## Pd2Ni4Sc2B [P4/mmm, tetragonal]
r²SCAN results
colour CIELAB (L*): 82
colour CIELAB (a*): -3
colour CIELAB (b*): 8
colour CIELAB (C*): 9

## Ga2Au7CuSb2 [I4/mmm, tetragonal]
r²SCAN results
quadrupole coupling size (Ga): 47.1 MHz
highest NQR line (Ga): 23.6 MHz
field gradient Vzz (Sb): -5.47 ×10²¹ V/m²
field gradient's asymmetry (Sb): 0.02
quadrupole coupling size (Sb): 71.8 MHz
highest NQR line (Sb): 21.5 MHz

## Al8CuIr2 [Immm, orthorhombic]
r²SCAN results
interband ε2 (3 eV): 17
interband ε2 (5 eV): 13

## half-Heusler SnCoTa, V_Ta^0 defect, Ta-rich conditions
r²SCAN results
formation energy: 4.0 eV

## Pd3Se [Cmcm, orthorhombic]
r²SCAN results
calculated band gap: 0.0 eV

## Hf3SiO8 [I-42m, tetragonal], V_Hf defect, Wyckoff position 4d (0, 0.5, 0.25)
r2SCAN with HSE06 band edges results
remark: further charges may be stable
transition level above valence band (+1/0): 1.42 eV
transition level below conduction band (+1/0): 4.90 eV
transition level above valence band (0/-1): 1.67 eV
transition level below conduction band (0/-1): 4.65 eV
transition level above valence band (-1/-3): 1.69 eV
transition level below conduction band (-1/-3): 4.63 eV

## AlAuAgMg [F-43m, cubic]
r²SCAN results
bulk modulus: 105 GPa

## Ga2AuRhSr [P4/nmm, tetragonal]
r²SCAN results
permittivity at 633 nm (ε1): -9.4
permittivity at 633 nm (ε2): 22

## MoPt2-type Pt2V
r²SCAN results
elastic constant (C11): 469 GPa
elastic constant (C12): 151 GPa
elastic constant (C13): 98.9 GPa
elastic constant (C22): 352 GPa
elastic constant (C23): 225 GPa
elastic constant (C33): 391 GPa

## B2 BeCu (110) surface
r²SCAN results
surface energy: 2.0 J/m2

## CsFeHPO4F2 [C2221, orthorhombic]
r2SCAN+U results
nearest neighbours (H–O): 1.00 Å
nearest neighbours (P–O): 1.53 Å
nearest neighbours (H–F): 1.54 Å
nearest neighbours (Fe–F): 1.93 Å
nearest neighbours (Cs–O): 2.99 Å
nearest neighbours (Cs–F): 3.11 Å

## marcasite-type ruthenium diarsenide [Pnnm, orthorhombic]
BEEF-vdW results
formation energy: -0.3 eV/atom

## SnAlAsO4 [P-1, triclinic]
r2SCAN+rVV10 results
formation energy: -2.0 eV/atom

## Pb2Mg2Rb3Cs [Pm, monoclinic]
r2SCAN shifted to the HSE06 gap results
calculated onset above band gap: 0.52 eV
onset of direct absorption at 10 per μm: 1.34 eV
direct absorption at 589 nm: 71 per μm
efficiency of an ideal solar cell 0.5 μm thick by direct absorption: 0.4 %

## SrCu2F8 [C2/m]
r2SCAN+rVV10 results
nearest neighbours (Cu–F): 1.75 Å
nearest neighbours (Sr–F): 2.41 Å

## GaZnAsS [R3m, rhombohedral]
r²SCAN results
electrons per atom (filled shells, Zn 3d): 10
band centre from the valence band top (filled shells, Zn 3d): -7.09 eV
electrons per atom (filled shells, Ga 4s): 1.0
band centre from the valence band top (filled shells, Ga 4s): -7.24 eV
electrons per atom (filled shells, Ga 4p): 1.8
electrons per atom (filled shells, As 4s): 1.5

## SrSb2 [P21/m]
r2SCAN + spin-orbit coupling results
remark: The undoped crystal's own electrons and holes change the coefficient by 10 μV/K or more up to 10¹⁹ per cm³ at 300 K, up to 10²⁰ at 600 K and up to 10²⁰ at 900 K, and the second set's often at heavier doping and lower temperature too. Those values, of which some even have their sign reversed, hang on the gap, and on giving electrons and holes the same relaxation time. r2SCAN usually makes a gap too narrow. HSE06 gives these bands a gap of 0.07 eV
undoped Seebeck coefficient with scattering by density of states (300 K): 53 μV/K
undoped Seebeck coefficient with scattering by density of states (600 K): 41 μV/K
undoped Seebeck coefficient with scattering by density of states (900 K): 33 μV/K

## ScTiGe [I4/mmm]
r²SCAN results
field gradient Vzz (Sc): -1.79 ×10²¹ V/m²
field gradient's asymmetry (Sc): 0.00
quadrupole coupling size (Sc): 9.53 MHz
highest NQR line (Sc): 2.04 MHz
field gradient Vzz (Ti): 0.76 ×10²¹ V/m²
field gradient's asymmetry (Ti): 0.61

## MgFe3B2 [P6422]
r²SCAN results
net magnetic moment: 1.0 μB/atom

## Cu2Sr2SeSF2 [P4mm, tetragonal]
r²SCAN results
hole mass (in the ab plane): 0.78 m_e

## ZnO(000-1) with a VNi2Ga overlayer
r²SCAN results
interface energy: 0.42 J/m²

## SnY2Sb [Cmcm, orthorhombic]
r2SCAN+rVV10 results
absorption of a small sphere in water (400 to 700 nm): 12 μm²/μm³
absorption of a small sphere in water (700 to 1350 nm): 5.9 μm²/μm³

## Ga2BiO6 [P42/mnm, tetragonal]
r²SCAN results
shear modulus: 62 GPa
Young's modulus: 166 GPa

## amorphous SiO0.898N0.735
r2SCAN+rVV10 results
remark: a learned potential made the glass
harmonic heat capacity (500 K): 0.963 J/(g K)
harmonic heat capacity (600 K): 1.03 J/(g K)